r2SCAN+U gives Pb2ZnNiO6 [R3] a calculated electronic band gap of 0.00 eV.

r²SCAN predicts that Na3Y(PO4)2 [C2/m] has an electron band mass of 0.52 m0.

r2SCAN and r2SCAN+rVV10 gives MgHgTe2 [P-4m2] a maximum Pockels coefficient r_max of 12.4 pm/V, a max. electro-optic FOM (n³r) of 273 pm/V and a largest n³r divided by the dielectric constant along the field of 19.7 pm/V.

r²SCAN gives CoFeTi4S8 [P-1] a formation energy from the elements of -1.33 eV/atom.

r²SCAN gives MgTiPdIn [P4mm] a color coordinate L* of 77, a CIELAB a* of 3, a b* coordinate in CIELAB colour space of -3 and a CIELAB chroma C* of 4.

r2SCAN+U gives RbCeNiF6 [P-31c] an electric field gradient (EFG) Vzz at rubidium nuclei of -2.03 ×10²¹ V/m², an EFG asymmetry (Rb) of 0.00, an absolute value of the nuclear quadrupole coupling constant of rubidium of 6.54 MHz, a position of the highest-frequency peak in the rubidium NQR spectrum of 3.27 MHz, an electric field gradient (EFG) Vzz at nickel nuclei of 0.166 ×10²¹ V/m² and an EFG asymmetry (Ni) of 0.00.

r²SCAN predicts that Mg3Pd2Cu [Cmmm] has a Fermi-level DOS projected onto Pd 4d orbitals (per eV per Pd atom) of 0.17 and a Fermi-level DOS projected onto Cu 3d orbitals (per eV per Cu atom) of 0.061.

r²SCAN gives Ba6Fe8S15 [I4/m] an electron band mass of 5.70 m0.

HSE06 predicts that the F self-interstitial (F_i) in BaGeF6 (barium hexafluorogermanate) [R-3m] has a donor level (1+/0) above Ev of 1.00 eV, a donor level (1+/0) below Ec of 7.57 eV, an acceptor level (0/1−) above Ev of 3.27 eV and an acceptor level (0/1−) below Ec of 5.30 eV.

r2SCAN+rVV10 with HSE06 band edges gives antisite Ag on the Sn sublattice (Ag_Sn) in Ag2SnTeS2 [Imm2] (remark: further charges may be stable) a double acceptor level (1−/2−) above Ev of 0.78 eV and a double acceptor level (1−/2−) below Ec of 0.16 eV.

r2SCAN+rVV10 predicts that amorphous Ta2O5-Al2O3-GeO2 (27.6 mol% GeO2 and 20.7 mol% Al2O3, balance Ta2O5) (remark: a learned potential made the glass; this method failed its lab check; its conductivities tend to be low) has a vibrational thermal conductivity at 100 K in the Allen–Feldman model of 0.358 W/m·K, a vibrational thermal conductivity at 150 K in the Allen–Feldman model of 0.487 W/m·K, a vibrational thermal conductivity at 200 K in the Allen–Feldman model of 0.580 W/m·K, a vibrational thermal conductivity at 250 K in the Allen–Feldman model of 0.649 W/m·K, a vibrational thermal conductivity at 400 K in the Allen–Feldman model of 0.771 W/m·K and a vibrational thermal conductivity at 500 K in the Allen–Feldman model of 0.812 W/m·K.

r2SCAN+rVV10 gives Sn(NH3)2F4 [P2_1/c] a conduction-band effective mass along b of 0.52 m0, a conduction-band effective mass at 4° from [10−1] of 0.59 m0 and a conduction-band effective mass at 27° from [101] of 0.60 m0.

HSE06+SOC gives electrons in Mg14CdZnO16 [Pmmm] a S (300 K, doping 1e+18 cm⁻³) of -358 μV/K, a S (300 K, doping 1e+19 cm⁻³) of -173 μV/K and a S (300 K, doping 1e+20 cm⁻³) of -49 μV/K.

r²SCAN gives stillwellite-type barium borophosphate a convex hull distance ΔE_hull of 0.0 meV atom⁻¹, an atomisation energy per atom of 6.13 eV/atom and a density ρ of 4.18 g/cm^3.

HSE06 gives MgYCu [P-62m] a calculated electronic band gap of 0.00 eV.

r2SCAN+rVV10 with HSE06 band edges predicts that a Mg-for-Ga substitution (Mg_Ga) in CuGa3As2Te2 [P-4m2] (site 2f at 0.5 0.5 0.27) has an acceptor level (0/1−) above Ev of 0.04 eV and an acceptor level (0/1−) below Ec of 0.90 eV.

EAM (force field) gives PtAg3 [Pm-3m] (+2% biaxial strain in the (111) plane, other dimensions held) a lowest optical phonon frequency at Γ (imaginary shown as negative) of 85.79 1/cm.

PBEsol predicts that Ce2IrGe [P21/m] (on the lattice of La2IrGe) has a magnetic moment of 0.18 Bohr magnetons per atom.

HSE06 gives La2CoCrO6 [R-3] an electronic part of the relative permittivity (εel) of 5.42, an optical refractive index of 2.33, a birefringence of 0.045, a sub-gap reflectivity R of 0.159 and an electronic polarisability of 16.3 Å³ per formula unit.

PBEsol predicts that RbAlC2O6 [R-3] has a zero-frequency electronic refractive index (directional average) of 1.615 and a birefringence Δn (ne − no) of -0.173.

r²SCAN gives a F–Ge defect pair (F_O–Ge_Al) in α-aluminum oxide (remark: some electrons of F_O–Ge_Al(-3) may be the host's own) a transition level (0/3−) above Ev of 6.57 eV.

r²SCAN predicts that Yb3Ni7B2 [P6_3/mmc] has a calculated electronic band gap of 0.00 eV.

r2SCAN+U predicts that CaFeSn2O6 [P4_2/nmc] (at 300 K) has a third- to second-order force ratio F3/F2 in percent at classical thermal displacements of 15, a percentage share of four-phonon interactions in the scattering of heat-conducting phonons of 20 and a coherences' conductivity κC as a percentage of total lattice thermal conductivity of 18.

r2SCAN+D3(BJ) predicts that Si4C3Ge [P-43m] (remark: doubtful: the k-mesh, or the interpolation on it, may be too coarse) has a D(E) averaged from about 0.2 eV below to about 0.2 eV above EF of 0.109 states/eV per atom.